PET-OMat-S (machine-learned potential) predicts that ordered Sn₀.₈₇₅Ge₀.₁₂₅ (#8) (under 6 GPa pressure) (remark: without LO-TO splitting) has a top zone-centre optical mode of 234 cm-1.
r²SCAN predicts that Au2InGaO6 (C2/c) (remark: without LO-TO splitting) has a top zone-centre optical mode of 747 cm-1.